Calculated properties

## 85.7HfO2·14.3Al2O3 glass
r2SCAN+rVV10 results
remark: a learned potential made the glass
minimum thermal conductivity κ_min at 300 K from the Cahill model: 0.97 W m-1 K-1
Cahill-Pohl lower limit to the thermal conductivity at high T: 1.1 W m-1 K-1
compressional wave velocity: 5.02 km/s
S-wave velocity: 2.64 km/s

## crystalline NbC on amorphous ZrO2 with 4.5 O/nm² between them
r2SCAN with HSE06 band edges results
remark: a learned potential made the glass; doubtful
Schottky barrier height for holes: 3.904 eV

## Ge1 Hg1 Se1 in P2_1/m, (010)-oriented surface, 9.9 Å film
PBEsol results
remark: doubtful
calculated E_g: 0.29 eV

## C1 Hf2 N2 Nb1 in Imm2
rMS-RPBEl results
electronic density of states near the Fermi level (within about 0.2 eV): 0.306 states/eV per atom

## As4 Cd1 Ge2 Mg1 in I-4, O(As) center, in the growth that favours it most
r2SCAN+rVV10 with HSE06 band edges results
formation energy ΔE_f with the Fermi level at the center of the bandgap: 3.18 eV

## pyrite-type RhSe2 in Pa-3
BLYP results
lattice constant a: 6.231 Å
expt.: a = 6.002 Å (pyrite)

## Cl4 I2 K2 U1 in C2/m
HSE06 results
largest absolute integrated magnetization in any U atomic sphere: 1.87 μ_B

## In3S4 in Fd-3m, at 300 K
r2SCAN results
remark: metallic, and in good metals electrons carry most of the heat; the lattice part leaves out scattering by electrons, so may be too high
electron thermal conductivity k_e at 300 K (WF law): 5.0 W m-1 K-1
phonon thermal conductivity (κ_ph): 1.0 W m-1 K-1
isotopically pure lattice thermal conductivity: 1.0 W m-1 K-1
lattice thermal conductivity including grain-boundary scattering (100 nm grains): 0.91 W m-1 K-1
lattice heat diffusivity: 0.62 mm²/s
C_V/V: 1.62 MJ/(m³ K)
heat-capacity-weighted anharmonic phonon linewidth as a percentage of frequency: 6.8